{"formula": "CaRh2P2", "sg": "P3_221, no. 154", "xc": "HSE06", "calculated least direct gap [eV]": 0.70, "calculated band gap with spin-orbit coupling [eV]": 0.41, "calculated least direct gap with spin-orbit coupling [eV]": 0.63}